chalcopyrite CdGeAs₂, Ni_Ge center; r2SCAN+rVV10 with HSE06 band edges; zero phonon line (hole capture at charge -1) 0.30 eV; relaxation energy (hole capture at charge -1) 0.06 eV; emission peak if radiative (hole capture at charge -1) 0.25 eV; emission width at 300 K (hole capture at charge -1) 0.13 eV
C32H28F6N8O4Zn in P-1, H vacancy, site 2i at 0.15 0.69 0.35; r2SCAN+rVV10 with HSE06 band edges (remark: further charges may be stable); zero phonon line (hole capture at charge -1) 3.66 eV; relaxation energy (hole capture at charge -1) 0.69 eV; mean phonon energy (hole capture at charge -1) 109 meV; classical barrier to nonradiative capture (hole capture at charge -1) 3.17 eV; emission peak if radiative (hole capture at charge -1) 2.97 eV; emission width at 300 K (hole capture at charge -1) 0.66 eV
C₁₁H₁₃ClN₂O₂ in P2₁, No. 4, v_N center, Wyckoff position 2a (0.15, 0.18, 0.61); r2SCAN+rVV10 with HSE06 band edges (remark: further charges may be stable); zero phonon line (hole capture at charge -1) 3.10 eV; relaxation energy (hole capture at charge -1) 0.72 eV; emission peak if radiative (hole capture at charge -1) 2.37 eV; emission width at 300 K (hole capture at charge -1) 0.67 eV
F1 Na5 Nd4 O16 Si4 in I4̄, No. 82, v_F center; r2SCAN with HSE06 band edges (remark: further charges may be stable); zero phonon line (hole capture at charge 0) 4.94 eV; mean phonon energy (hole capture at charge 0) 50 meV; emission peak if radiative (hole capture at charge 0) 3.54 eV
H6 Na1 Ru1 Y1 in F4̄3m, No. 216, v_Y center; r2SCAN with HSE06 band edges (remark: further charges may be stable); zero phonon line (hole capture at charge -3) 2.31 eV; relaxation energy (hole capture at charge -3) 0.38 eV; mean phonon energy (hole capture at charge -3) 62 meV; lower bound on the Huang Rhys factor (hole capture at charge -3) 6.1; classical barrier to nonradiative capture (hole capture at charge -3) 2.44 eV; emission peak if radiative (hole capture at charge -3) 1.93 eV
Be1 P2 Sn1 in I4̄2d, No. 122, Pr_Sn center; r2SCAN with HSE06 band edges (remark: further charges may be stable); zero phonon line (electron capture at charge 0) 1.34 eV; relaxation energy (electron capture at charge 0) 0.31 eV; mean phonon energy (electron capture at charge 0) 29 meV; lower bound on the Huang Rhys factor (electron capture at charge 0) 10.8; classical barrier to nonradiative capture (electron capture at charge 0) 0.85 eV; emission peak if radiative (electron capture at charge 0) 1.03 eV
cubic Sc₂O₃, v_O center; r2SCAN with HSE06 band edges; zero phonon line (hole capture at charge +1) 3.26 eV; mean phonon energy (hole capture at charge +1) 56 meV
wolframite-type InTaO₄, Taᵢ center; r2SCAN with HSE06 band edges (remark: further charges may be stable); zero phonon line (hole capture at charge +3) 3.06 eV; relaxation energy (hole capture at charge +3) 1.04 eV; mean phonon energy (hole capture at charge +3) 66 meV; lower bound on the Huang Rhys factor (hole capture at charge +3) 15.6; emission peak if radiative (hole capture at charge +3) 2.02 eV
Ge1 Se3 Tl2 in P1̄, No. 2, Mn_Ge center; r2SCAN+rVV10 with HSE06 band edges; zero phonon line (electron capture at charge -1) 0.89 eV; relaxation energy (electron capture at charge -1) 0.47 eV; mean phonon energy (electron capture at charge -1) 17 meV; lower bound on the Huang Rhys factor (electron capture at charge -1) 28.5; classical barrier to nonradiative capture (electron capture at charge -1) 0.09 eV; emission peak if radiative (electron capture at charge -1) 0.41 eV
MgP4 in P21/c, S on P's site, site 4e at 0.25 0.21 0.75; r2SCAN with HSE06 band edges; zero phonon line (hole capture at charge 0) 1.03 eV; relaxation energy (hole capture at charge 0) 0.58 eV; mean phonon energy (hole capture at charge 0) 25 meV; lower bound on the Huang Rhys factor (hole capture at charge 0) 23.6; classical barrier to nonradiative capture (hole capture at charge 0) 0.09 eV; emission peak if radiative (hole capture at charge 0) 0.45 eV
ferroelectric LiTaO₃, W_Li center; DD-RSH-CAM; zero phonon line (hole capture at charge +4) 3.63 eV; relaxation energy (hole capture at charge +4) 1.53 eV; mean phonon energy (hole capture at charge +4) 78 meV; lower bound on the Huang Rhys factor (hole capture at charge +4) 19.8; classical barrier to nonradiative capture (hole capture at charge +4) 0.71 eV; emission peak if radiative (hole capture at charge +4) 2.09 eV
Ag1 Al1 Se1 Te1 in I2₁2₁2₁, No. 24, v_Al center; r2SCAN+rVV10 with HSE06 band edges; zero phonon line (hole capture at charge -2) 1.16 eV; relaxation energy (hole capture at charge -2) 0.16 eV; emission peak if radiative (hole capture at charge -2) 1.00 eV; emission width at 300 K (hole capture at charge -2) 0.22 eV
Cs1 Pr1 S2 in R3̄m, No. 166, v_Pr center; r2SCAN+rVV10 with HSE06 band edges (remark: further charges may be stable); zero phonon line (electron capture at charge -2) 1.52 eV; relaxation energy (electron capture at charge -2) 0.54 eV; mean phonon energy (electron capture at charge -2) 21 meV; lower bound on the Huang Rhys factor (electron capture at charge -2) 26.2; classical barrier to nonradiative capture (electron capture at charge -2) 0.44 eV; emission peak if radiative (electron capture at charge -2) 0.98 eV
α-P₃N₅ in C2/c, No. 15, Cuᵢ center; r2SCAN with HSE06 band edges; zero phonon line (electron capture at charge +2) 4.83 eV; relaxation energy (electron capture at charge +2) 0.69 eV; mean phonon energy (electron capture at charge +2) 78 meV; classical barrier to nonradiative capture (electron capture at charge +2) 6.20 eV; emission peak if radiative (electron capture at charge +2) 4.14 eV; emission width at 300 K (electron capture at charge +2) 0.57 eV
H5 Pd1 Rb3 in P4/mbm, No. 127, v_Pd center; r2SCAN with HSE06 band edges; zero phonon line (electron capture at charge +2) 1.92 eV; relaxation energy (electron capture at charge +2) 1.00 eV; emission peak if radiative (electron capture at charge +2) 0.92 eV; emission width at 300 K (electron capture at charge +2) 0.66 eV
N3 W1 Y1 in C2/c, No. 15, Wᵢ center; r2SCAN with HSE06 band edges (remark: further charges may be stable); zero phonon line (hole capture at charge +2) 1.81 eV; relaxation energy (hole capture at charge +2) 0.88 eV; mean phonon energy (hole capture at charge +2) 39 meV; emission peak if radiative (hole capture at charge +2) 0.93 eV; emission width at 300 K (hole capture at charge +2) 0.55 eV
orthorhombic Sr₂ScGaO₅, Mg_Ga center; r2SCAN with HSE06 band edges (remark: further charges may be stable); zero phonon line (electron capture at charge 0) 3.79 eV; relaxation energy (electron capture at charge 0) 1.12 eV; mean phonon energy (electron capture at charge 0) 51 meV; lower bound on the Huang Rhys factor (electron capture at charge 0) 21.8; classical barrier to nonradiative capture (electron capture at charge 0) 1.60 eV; emission peak if radiative (electron capture at charge 0) 2.68 eV
HfSe3 in P21/m, N on Se's site, site 2e at 0.61 0.25 0.83; r2SCAN+rVV10 with HSE06 band edges; zero phonon line (electron capture at charge 0) 0.56 eV; relaxation energy (electron capture at charge 0) 0.38 eV; mean phonon energy (electron capture at charge 0) 36 meV; lower bound on the Huang Rhys factor (electron capture at charge 0) 10.7; classical barrier to nonradiative capture (electron capture at charge 0) 0.02 eV
orthorhombic-I ZrO₂ in Pbca, No. 61, Nb_Zr center; r2SCAN with HSE06 band edges; zero phonon line (hole capture at charge 0) 3.92 eV; relaxation energy (hole capture at charge 0) 0.84 eV; mean phonon energy (hole capture at charge 0) 76 meV; lower bound on the Huang Rhys factor (hole capture at charge 0) 11.0; classical barrier to nonradiative capture (hole capture at charge 0) 2.84 eV; emission peak if radiative (hole capture at charge 0) 3.08 eV
C1 Hf2 N4 in P3̄m1, No. 164, Ni_Hf center; r2SCAN with HSE06 band edges; zero phonon line (electron capture at charge -1) 2.05 eV; relaxation energy (electron capture at charge -1) 0.56 eV; mean phonon energy (electron capture at charge -1) 72 meV; emission peak if radiative (electron capture at charge -1) 1.50 eV
La6MoO12 in R-3, interstitial La; r2SCAN with HSE06 band edges (remark: further charges may be stable); zero phonon line (hole capture at charge +2) 2.55 eV; relaxation energy (hole capture at charge +2) 0.91 eV; mean phonon energy (hole capture at charge +2) 68 meV; lower bound on the Huang Rhys factor (hole capture at charge +2) 13.5; classical barrier to nonradiative capture (hole capture at charge +2) 0.74 eV; emission peak if radiative (hole capture at charge +2) 1.64 eV
Ba3 In2 P4 in C2/c, No. 15, v_In center; r2SCAN+rVV10 with HSE06 band edges (remark: further charges may be stable); zero phonon line (electron capture at charge +1) 1.05 eV; relaxation energy (electron capture at charge +1) 0.68 eV; mean phonon energy (electron capture at charge +1) 12 meV; lower bound on the Huang Rhys factor (electron capture at charge +1) 56.0; classical barrier to nonradiative capture (electron capture at charge +1) 0.05 eV
rutile TiO₂ in P4₂/mnm, No. 136, Tiᵢ center; r2SCAN with HSE06 band edges (remark: further charges may be stable); zero phonon line (hole capture at charge +3) 2.72 eV; relaxation energy (hole capture at charge +3) 0.56 eV; mean phonon energy (hole capture at charge +3) 81 meV; lower bound on the Huang Rhys factor (hole capture at charge +3) 7.0; classical barrier to nonradiative capture (hole capture at charge +3) 2.07 eV; emission peak if radiative (hole capture at charge +3) 2.16 eV
Dy1 H6 O6 P3 in C2/m, No. 12, v_H center, 8j site at (0.24, 0.19, 0.87); r2SCAN+rVV10 with HSE06 band edges (remark: By its imaginary polar vibration the perfect crystal would distort at 0 K, and these numbers are for the undistorted form); zero phonon line (hole capture at charge -1) 3.89 eV; relaxation energy (hole capture at charge -1) 1.41 eV; mean phonon energy (hole capture at charge -1) 84 meV; classical barrier to nonradiative capture (hole capture at charge -1) 1.09 eV; emission peak if radiative (hole capture at charge -1) 2.48 eV; emission width at 300 K (hole capture at charge -1) 0.84 eV